Computed values

1. RbAlSiO4 in Pna21, boron atom occupying a silicon lattice site (B_Si): r2SCAN with HSE06 band edges (remark: further charges may be stable) number of unpaired electrons per defect of charge 0 1, number of unpaired electrons per defect of charge -1 0.00